1. MgZn₂O₃ (space group Cm, #8): SevenNet-l3i5 (machine-learned potential) cell volume V (Z = 4) 296.4 Å³
2. Sr₄Ru₂TaWO₁₂ (space group P1̄, #2): DFT (r2SCAN) cell volume V (Z = 1) 250.0 Å³, volume per atom 12.50 Å³